Computed values

- ZnSbO2Br (P21/m): r2SCAN+rVV10 electrons per atom (filled shells, O 2p) 5.1, band centre from the valence band top (filled shells, O 2p) -4.10 eV, electrons per atom (filled shells, Br 4p) 5.6, band centre from the valence band top (filled shells, Br 4p) -1.91 eV
- Br8 Li2 Pb1 U1 (P$\bar{1}$, no. 2): r2SCAN+U electron density of states mass 9.3 m_e, effective density of conduction states at 300 K 7.1e+20 per cm³, distance to the next conduction band of its spin 0.30 eV, distance to the conduction bottom of the other spin 1.05 eV, hole mass 2.2 m_e, hole density of states mass 1.5 m_e